Calculated properties

Calculations on ScPd2Ge in Fm-3m, #225 with PBEsol yield a formation energy of -0.8 eV/atom.
With r2SCAN, we obtain for the (100) surface of Hf13S24 in P-1 (ending in 3 S over 3 Hf, 3 S, 3 S and 3 Hf and, on the other side, ending in 3 S over 3 Hf and 3 S) a mean surface energy of 0.48 J/m² and a mean tensile surface stress averaged over directions of 0.4 N/m.
With r2SCAN, we obtain for SrAg2Al2 in I4/mmm, #139 a width of hyperbolic range of 0.00 eV and a mean interband ε2 from 800 to 2500 nm of 23.
With HSE06+D3, we obtain for a 2D form of Y2CBr2 in R-3m, #166 (2 ML) a cleavage energy of 0.2 J/m2.